First-principles data

| Compound | Symmetry | Functional | Elastic constant (C44) [GPa] | Elastic constant (C55) [GPa] | Elastic constant (C66) [GPa] |
|---|---|---|---|---|---|
| calcium lanthanum aluminum oxide (CaLaAl3O7) | Cmm2 | r2SCAN | 47.2 | 45.2 | 59.1 |